{"compound": "MnAsO4 (manganese(III) arsenate)", "space_group": "P21/c", "method": "HSE", "maximum absolute site-projected moment within Mn spheres [μ_B]": 3.31}
{"compound": "SrCa7Mn6Ti2O23", "space_group": "P1", "method": "HSE", "maximum absolute site-projected moment within Mn spheres [μ_B]": 3.21}
{"compound": "NiHfTeO6", "space_group": "P-31c", "method": "HSE", "maximum absolute site-projected moment within Ni spheres [μ_B]": 1.77}
{"compound": "SrMnSeO6", "space_group": "P312", "method": "HSE", "maximum absolute site-projected moment within Mn spheres [μ_B]": 2.60}
{"compound": "CsPbVBr6", "space_group": "C2", "method": "HSE", "maximum absolute site-projected moment within V spheres [μ_B]": 1.85}
{"compound": "NpTiI6", "space_group": "P-31m", "method": "HSE", "maximum absolute site-projected moment within Np spheres [μ_B]": 3.83, "maximum absolute site-projected moment within Ti spheres [μ_B]": 0.88}
{"compound": "CuNiInF6", "space_group": "P-31c", "method": "HSE", "maximum absolute site-projected moment within Ni spheres [μ_B]": 1.75}
{"compound": "TaWO4", "space_group": "Cmmm", "method": "HSE", "maximum absolute site-projected moment within W spheres [μ_B]": 1.36}
{"compound": "Ra4LaIr3O12", "space_group": "C2/m", "method": "HSE", "maximum absolute site-projected moment within Ir spheres [μ_B]": 0.61, "maximum absolute site-projected moment within O spheres [μ_B]": 0.12}
{"compound": "SrCuCr2O8", "space_group": "P-1", "method": "HSE", "maximum absolute site-projected moment within Cu spheres [μ_B]": 0.76}
{"compound": "Li2FeI4", "space_group": "P-42m", "method": "HSE", "maximum absolute site-projected moment within Fe spheres [μ_B]": 3.61}
{"compound": "MnAuPaO6", "space_group": "P42nm", "method": "HSE", "maximum absolute site-projected moment within Mn spheres [μ_B]": 2.66}
{"compound": "YCu6O8Br", "space_group": "Fm-3m", "method": "HSE", "maximum absolute site-projected moment within Cu spheres [μ_B]": 0.72}
{"compound": "KGe2V3O9", "space_group": "P63/mmc", "method": "HSE", "maximum absolute site-projected moment within V spheres [μ_B]": 1.50}
{"compound": "Rb3NaTi2Cl9", "space_group": "Cm", "method": "HSE", "maximum absolute site-projected moment within Ti spheres [μ_B]": 1.47}
{"compound": "CaYMn2O6", "space_group": "Pmn21", "method": "HSE", "maximum absolute site-projected moment within Mn spheres [μ_B]": 3.12}
{"compound": "Ni2(O3)(SO4)", "space_group": "Pmn21", "method": "HSE", "maximum absolute site-projected moment within Ni spheres [μ_B]": 1.70}
{"compound": "CsPdTc2O8", "space_group": "C2/m", "method": "HSE", "maximum absolute site-projected moment within Pd spheres [μ_B]": 0.66}
{"compound": "Na2NiPtO4", "space_group": "P2/m", "method": "HSE", "maximum absolute site-projected moment within Ni spheres [μ_B]": 1.71}
{"compound": "C10H17Cl3CuN4O", "space_group": "P-1", "method": "HSE", "maximum absolute site-projected moment within Cu spheres [μ_B]": 0.67}
{"compound": "PdSbO4", "space_group": "Pnc2", "method": "HSE", "maximum absolute site-projected moment within Pd spheres [μ_B]": 0.60}
{"compound": "6H-SrIrO3", "space_group": "C2/c", "method": "HSE", "maximum absolute site-projected moment within Ir spheres [μ_B]": 0.59, "maximum absolute site-projected moment within O spheres [μ_B]": 0.20}
{"compound": "ordered CeBr2.5Cl0.5", "space_group": "Pm", "method": "HSE", "maximum absolute site-projected moment within Ce spheres [μ_B]": 0.99}
{"compound": "KNaN", "space_group": "C2/m", "method": "HSE", "maximum absolute site-projected moment within N spheres [μ_B]": 0.20}
{"compound": "Sr2MnSbO6", "space_group": "I4/m", "method": "HSE", "maximum absolute site-projected moment within Mn spheres [μ_B]": 3.33}
{"compound": "Sr3Ga8Ti3O20", "space_group": "P-1", "method": "HSE", "maximum absolute site-projected moment within Ti spheres [μ_B]": 0.67}
{"compound": "MnSnCl4", "space_group": "Pmn21", "method": "HSE", "maximum absolute site-projected moment within Mn spheres [μ_B]": 4.38}
{"compound": "IrBr2Cl6", "space_group": "C2/c", "method": "HSE", "maximum absolute site-projected moment within Ir spheres [μ_B]": 0.51, "maximum absolute site-projected moment within Cl spheres [μ_B]": 0.11}
{"compound": "Cs2RbMn2Cl7", "space_group": "I4/mmm", "method": "HSE", "maximum absolute site-projected moment within Mn spheres [μ_B]": 4.46}
{"compound": "CuAs2F8", "space_group": "C2/m", "method": "HSE", "maximum absolute site-projected moment within Cu spheres [μ_B]": 0.79}
{"compound": "SrFeO3 (strontium ferrate(IV))", "space_group": "C2/m", "method": "HSE", "maximum absolute site-projected moment within Fe spheres [μ_B]": 3.78, "maximum absolute site-projected moment within O spheres [μ_B]": 0.23, "expt.": "SrFeO3 (Pm-3m): ordered moment = 0.3 μB (for O, approximate value, neutron diffraction); SrFeO3 (perovskite, Pm-3m): ordered moment = 2.7 μB (for Fe, 77 K, helical spin structure)"}
{"compound": "LiY2Ti2O5S2", "space_group": "Immm", "method": "HSE", "maximum absolute site-projected moment within Ti spheres [μ_B]": 0.33}